| Compound | Symmetry | Case | Method | Remark | Result |
|---|---|---|---|---|---|
| NaInCl3 | R3, rhombohedral | (2-1-13) face | r2SCAN | - | surface energy 0.19 J m-2 |
| ScNb2Al4 | I4/mmm, tetragonal | (100) face, terminated by 2 Al, with ScNb2 beneath | r2SCAN | - | shift of the outer Al atoms toward the vacuum, relative to the slab midplane -0.03 Å |
| Ti5AuAl2 | I4/mmm, tetragonal | - | r2SCAN | - | N(EF) 0.69 per eV per atom |
| ScAlN2 | P3m1, trigonal | (11-20) plane strained biaxially by -1% | r2SCAN | - | energy relative to the unstrained structure 1.998 meV/atom; direction-averaged in-plane stress σip (positive for tension) -2.539 GPa |
| NiSn2Te3 | Cm, monoclinic | - | r2SCAN+rVV10 | - | volume per atom 28.2 Å³ per atom |
| amorphous magnesium-zinc (70 at.% Mg and 30 at.% Zn) | - | - | r2SCAN | a learned potential made the glass; some cells are partly ordered; this method failed its lab check | total thermal conductivity κ_tot at 600 K 32.6 W/(m K) |
| ScVO4 | Cmcm, orthorhombic | - | r2SCAN | - | frequency of the most intense IR-active phonon 673 1/cm; integrated IR intensity (strongest peak) 1711 km/mol; infrared intensity sum 7207 km/mol; largest ωLO among the polar modes 1016 1/cm |
| LaAg4ZnAl2 | R-3m, rhombohedral | - | r2SCAN | - | reflectance at 450 nm 51 %; reflectance at 550 nm 60 %; reflectance at 633 nm 59 %; reflectance at 650 nm 62 % |
| Ti4GeSb7 | Pm, monoclinic | - | r2SCAN | - | Ti 3d electron count per atom (filled states) 3.0; occupied Ti 3d band centre relative to EF -1.77 eV; Ge 4s electron count per atom (filled states) 1.5; occupied Ge 4s band centre relative to EF -8.43 eV; Ge 4p electron count per atom (filled states) 2.8; occupied Ge 4p band centre relative to EF -3.61 eV |
| Sr2CuO2F | R-3m, rhombohedral | - | PBEsol | - | lowest Γ-point phonon frequency excluding acoustic modes (imaginary reported as negative) 59.38 1/cm |
| TlGaSnSe3 | Cmcm, orthorhombic | - | r2SCAN+rVV10 | - | partial DOS of Se 4p states at EF per eV and Se atom 0.007 |
| Al2CS | I-42d, tetragonal | point defect Mg(Al), Δμ at the growth limit of lowest defect ΔHf | r2SCAN with HSE06 band edges | further charges may be stable | defect formation energy at the valence band maximum (q = 0) 2.68 eV; defect formation energy at the valence band maximum (q = -1) 3.78 eV |
| Sn2Zn3Te5 | I-4m2 | - | r2SCAN+D3(BJ) | - | volume per atom 34.0 Å³ per atom |
| CsLi2Cu2Br6 | P-1, triclinic | - | HSE06 | - | max. abs. magnetic moment per Cu atom (within atomic spheres) 0.31 Bohr magnetons |
| Pb2Zn3STe4 | R3m | - | MS2 | - | calculated minimum direct band gap 0.380 eV |
| Cs3U2O6(PO4) | C2/c | - | r2SCAN | - | electron density-of-states effective mass 24 mₑ; NC (300 K) 2.9e+21 per cm³; energy difference between the first and second conduction bands 0.00 eV; effective mass of holes 25 mₑ; density-of-states mass md* for holes 15 mₑ; valence-band effective DOS at 300 K 1.4e+21 per cm³ |
| CrTa6C3S6 | C2/m | - | HSE06 | - | calculated energy gap 0.00 eV |
| BaMg2P2 | P-3m1, trigonal | point defect Vac(Mg) | HSE06 | - | transition level (4+/3+) above Ev 0.35 eV; transition level (4+/3+) below Ec 1.44 eV; double acceptor level (-/2-) above Ev 0.62 eV; double acceptor level (-/2-) below Ec 1.17 eV |
| ScMg5Ag4 | P4/mmm, tetragonal | - | r2SCAN | - | interband imaginary permittivity ε″ at 0.5 eV 99; interband imaginary permittivity ε″ at 0.75 eV 45; interband imaginary permittivity ε″ at 1 eV 24; interband imaginary permittivity ε″ at 1.25 eV 21; interband imaginary permittivity ε″ at 1.5 eV 18; interband imaginary permittivity ε″ at 2 eV 15 |
| Y2ScBN4 | I-4m2, tetragonal | - | r2SCAN | - | volume per atom 12.5 Å³ per atom |
| Ba2Sn2As2P | C2/m | - | r2SCAN+rVV10 | - | partial DOS of Ba 5d states at EF per eV and Ba atom 0.067; partial DOS of Sn 5s states at EF per eV and Sn atom 0.082; partial DOS of Sn 5p states at EF per eV and Sn atom 0.10; partial DOS of As 4s states at EF per eV and As atom 0.003; partial DOS of As 4p states at EF per eV and As atom 0.20; partial DOS of P 3p states at EF per eV and P atom 0.21 |
| InGa2 | I4/mmm, tetragonal | under uniaxial strain of +1% in the [100] direction | PBEsol | doubtful: the k-mesh, or the interpolation on it, may be too coarse | mean density of states in a window of roughly ±0.2 eV centred on EF 0.375 states/eV per atom; Fermi velocity averaged over the Fermi surface 11.85 10⁵ m/s; energy relative to the unstrained structure 0.292 meV/atom; axial stress under uniaxial loading (tensile positive) 0.629 GPa |
| Fe3Rh3Pt2 | R-3m | - | r2SCAN | - | maximum on-site magnetic moment 3.31 Bohr magnetons; saturation magnetization 1.26 T; absolute spin polarisation at the Fermi level 28 %; min(E_non-FM) − EFM 50 meV per magnetic atom |
| Ti6O | P-31m, trigonal | under uniaxial strain of +2.4% in the [0001] direction | r2SCAN | - | mean transverse strain ε_trans -0.513 % |
| Mg3Nb2O8 | C2/m | holes | r2SCAN + spin-orbit coupling | - | peak thermoelectric power factor per relaxation time at 300 K 23 ×10¹⁰ W/(m K² s); peak thermoelectric power factor per relaxation time at 600 K 31 ×10¹⁰ W/(m K² s); peak thermoelectric power factor per relaxation time at 900 K 32 ×10¹⁰ W/(m K² s) |
| CrMn2Si6 | C222, orthorhombic | - | r2SCAN | - | net spin moment 0.00 μB/atom |
| melt-quenched amorphous ZnAlSnOx (Zn:Al:Sn = 77:16:7) | - | - | r2SCAN+rVV10 | a learned potential made the glass | gravimetric density 5.271 g/cm3; Young modulus 105.042 GPa; mean cation coordination number 4.324; mean bond length ⟨d⟩ 1.960 Å; formation energy -1.888 eV atom⁻¹ |
| La3PdIn5 | P-62m, hexagonal | - | r2SCAN | - | K0 62 GPa |
| SbSCl | Pnma | - | r2SCAN + spin-orbit coupling | - | r2SCAN-calculated gap including spin-orbit effects 1.78 eV |
| Ca2LaAu2 | P4/mbm, tetragonal | (100) face, 11.8-Å-thick slab | r2SCAN | - | work function φ 2.95 eV |
| BaAg2SnS4 | I222 | - | r2SCANh | - | net spin moment 0.00 μB/atom |
| RaBaSe2 | R-3m, rhombohedral | at the lattice parameters of RaSrSe2 | PBEsol | without LO-TO splitting | highest optical phonon frequency at Γ 144 1/cm |